Simulation summary

## monoclinic HfO₂, scandium-lutetium pair (Sc_Hf–Lu_Hf)
HSE06 results
binding energy (positive if they attract) (Lu_Hf(0) + Sc_Hf(0) → Lu_Hf–Sc_Hf(0)): 0.68 eV
binding energy (positive if they attract) (Lu_Hf(-1) + Sc_Hf(-1) → Lu_Hf–Sc_Hf(-2)): -0.17 eV